DFT results

RaAg2SnTe4 (I222) | r2SCAN+rVV10 | net magnetic moment: 0.00 μB/formula unit
BiCrO3 (Pnma) | r2SCAN+U | total magnetic moment: 0.00 μB/formula unit
Ag2CoCrO4 (P-3m1) | r²SCAN | net magnetic moment: 0.00 μB per formula unit
Hf6Ta3Sn4C6 (P-3m1) | PBEsol | net moment: 0.00 μB/formula unit
inverse spinel NiAl2O4 (Imma) | r2SCAN+U+rVV10 | total spin moment: 0.00 μB/formula unit
IrClBr3 (Cc) | r²SCAN (remark: other calculations of this phase find no net moment) | magnetic moment per formula unit: 0.98 μB
Bi2RuAlO6 (R-3) | LDA (remark: another spin order may be lower) | magnetic moment: 0.98 μB per formula unit
MgOs2Si (Fm-3m) | PBEsol | total magnetic moment: 0.00 μB per formula unit
BiInTe (P-3m1) | HSE06 | total magnetic moment per formula unit: 0.00 μB
SiNF7 (R3m) | HSE06+D3 | total magnetic moment: 0.00 μB per formula unit
NaYSe2 (P2/m) | r²SCAN | total magnetic moment per formula unit: 0.00 μB
C54 TiSi2 | PBEsol | total spin moment: 0.00 μB per formula unit
BaMnTaN3 (P2_1) | r²SCAN | magnetic moment per formula unit: 0.00 μB
Ag15Mg8InGe8Se32 (P2) | HSEsol | total spin moment per formula unit: 0.00 μB
ScO (Pmmn) | r²SCAN | magnetic moment: 0.00 μB/formula unit
GdMg11FeSi11O36 (Pm) | r²SCAN (remark: the magnetic order is undecided) | total spin moment: 2.00 μB/formula unit
PtBeSi (C222_1) | r²SCAN | total magnetic moment: 0.00 μB per formula unit
RaPaO3 (Pnma) | r²SCAN | net moment: 0.00 μB/formula unit
Ba2Fe2AlF11 (P3_2) | r2SCAN+U | magnetic moment: 2.67 μB per formula unit
Fe5Al3O12 (Pc) | r²SCAN | total spin moment per formula unit: 0.00 μB
LaYRu4Si4 (P4mm) | r²SCAN | total magnetic moment per formula unit: 0.00 μB
BaYb2CoO5 (Pnma) | r2SCAN+U | net magnetic moment: 3.00 μB per formula unit
Zr5Ga2C3 (R-3m) | r²SCAN | net magnetic moment: 0.00 μB/formula unit
Mn6Co5Pt (Immm) | HISS | net magnetic moment: 30.95 μB/formula unit
MgLaMn2Al (I-4m2) | PBEsol+SOC (remark: another spin order may be lower) | magnetic moment per formula unit: 2.11 μB
Rb2Li2NpTe4 (C2/m) | r2SCAN+rVV10 | magnetic moment per formula unit: 0.00 μB
Mg2MnTeO6 (R3) | r2SCAN+U | magnetic moment: 0.00 μB per formula unit
Zn4Sb5I (I-4) | r2SCAN+rVV10 | magnetic moment: 0.00 μB per formula unit
W4NiSi3 (I4/mcm) | r²SCAN | net moment per formula unit: 0.00 μB
Mn3Ga2Al (Cmmm) | r²SCAN | net moment per formula unit: 0.00 μB
LaMn2Si2 (I4/mmm) | revPBE (remark: other calculations of this phase find no net moment) | total magnetic moment per formula unit: 3.48 μB
Ti3Te4 (C2/m) | r²SCAN | net moment per formula unit: 0.9 μB